{"compound": "B₈HfTa₃", "space_group": "P6/mmm, no. 191", "method": "DFT (PBEsol)", "compression modulus [GPa]": 306}
{"compound": "C₂SiTi", "space_group": "R3m, no. 160", "method": "DFT (PBE)", "compression modulus [GPa]": 180}
{"compound": "ThCr2Si2-type Co₂Si₂Sr", "system": "spin polarization neglected", "method": "DFT (r2SCAN)", "compression modulus [GPa]": 82}
{"compound": "BiFe₂O₆Ru", "space_group": "R3, no. 146", "method": "PET-OMat-S (machine-learned potential)", "compression modulus [GPa]": 149}